| formula | symmetry | method | result |
|---|---|---|---|
| In5N3P2 | R3m | DFT (r2SCAN) | unit cell volume (hexagonal axes, 30 atoms) 577.9 Å³ |
| AlIn3N2P2 | Pmm2 | r2SCAN-L | unit cell volume 150.1 Å³; number of atoms in the cell 8; volume per atom 18.76 Å³ |